Simulation summary

With HSE06 + spin-orbit coupling, we obtain for electrons in cubic TiSrO3 a highest power factor normalised by the relaxation time at room temperature of 22 ×10¹⁰ W/(m K² s), a highest power factor normalised by the relaxation time at 600 K of 65 ×10¹⁰ W/(m K² s) and a highest power factor normalised by the relaxation time at 900 K of 110 ×10¹⁰ W/(m K² s).

With r²SCAN, we obtain for Co4Ni (space group I4/m) a one-dimensional rms displacement of Co atoms at 298 K of 0.070 Å and a one-dimensional rms displacement of Ni atoms at 298 K of 0.070 Å.

Calculations on PbSnSi2S6 (space group P312) with r2SCAN+rVV10 yield a lowest Γ-point phonon frequency excluding acoustic modes (imaginary reported as negative) of 35.15 cm^-1.

With r2SCAN+rVV10, we obtain for USc2Tl2Se6 (space group C2/m) a m(U) of 1.98 μ_B.

With GGA-PBEsol, we obtain for RuSi2 (space group Fm-3m) an enthalpy of formation of -0.30 eV per atom. Experiment gives RuSi2 (phase not stated) a formation enthalpy of -16 kcal/mol (298 K).

Calculations on Y3In2Al (space group Cmmm) with r²SCAN yield an intensity reflection coefficient at 450 nm of 63 %, an intensity reflection coefficient at 550 nm of 60 %, an intensity reflection coefficient at 633 nm of 61 % and an intensity reflection coefficient at 650 nm of 61 %.

Calculations on ZnHgCa2Se4 (space group I-42m) with r2SCAN+rVV10 yield a cell volume per atom of 29.9 Å³/atom.

Calculations on CdZn3Be4S2Te6 (space group Fmm2) with PBE0 yield a calculated energy band gap of 2.89 eV.

Calculations on Mo2TiS2Se4 (space group P3m1) with r2SCAN+D3(BJ) yield a near-Fermi-level density of states (DOS, window half-width ≈ 0.2 eV) of 0.258 states/eV per atom.

Calculations on CuScMgTe3 (space group P21/m) with r2SCAN+rVV10 yield a cell volume per atom of 25.2 Å³/atom.

With r2SCAN+U, we obtain for CoZnF6 (space group P-31c) a Co–F nearest-neighbor distance of 1.79 Å and a Zn–F nearest-neighbor distance of 2.02 Å.

Calculations on Al3AuPdNiZr3 (space group P-6) with r²SCAN yield a real part of the dielectric function at 633 nm of 0.64 and an imaginary part of the dielectric function at 633 nm of 22.

With DFT-LDA, we obtain for C4H4N8O2 (space group P21/c) (uniaxially strained by +2.4% along [001]) a calculated energy band gap of 2.24 eV.

With r²SCAN, we obtain for Zr18Mo18ON17 (space group P4mm) (no spin) an enthalpy of formation of -1.31 eV per atom.

With r²SCAN, we obtain for glaserite-type Ru2NaRb3O8 an enthalpy of formation of -1.47 eV per atom.

With r²SCAN, we obtain for the RhLa2SrO6 (001) surface (space group P21/c) (O termination above 2 La, from the bulk band edges) a CBM depth below vacuum of 2.69 eV.